| formula | space group | theory | elastic tensor component C<sub>44</sub> [GPa] | elastic tensor component C<sub>55</sub> [GPa] | elastic tensor component C<sub>66</sub> [GPa] |
|---|---|---|---|---|---|
| MnP-type WP | Pnma, orthorhombic | DFT-r2SCAN | 102 | 181 | 159 |